Task: estimate the DFT-r2SCAN result for Ge2ClF4 (space group #1).
Answer: mean electron effective mass 1.10 m_e

Q: What does r²SCAN+rVV10 give for FrYTe2 (space group #166)?
A: The mean electron effective mass is 0.46 m_e.

Q: What does r²SCAN+D3(BJ) give for GeH3Cl (space group #36)?
A: The mean electron effective mass is 0.56 m_e.

Task: estimate the r²SCAN+D3(BJ) result for C6H3I3 (space group #19).
Answer: mean electron effective mass 1.46 m_e

Task: estimate the r²SCAN+rVV10 result for PI3 (space group #162).
Answer: mean electron effective mass 0.84 m_e

Q: What does DFT-HSE06 give for InGaScP3 (space group P63mc)?
A: The mean electron effective mass is 0.49 m_e.

Q: What does r²SCAN+U give for Ba3NiOs2O9 (space group #164)?
A: The mean electron effective mass is 5.30 m_e.

Q: What does r²SCAN+rVV10 give for TlAlTe2 (space group #140)?
A: The mean electron effective mass is 0.41 m_e.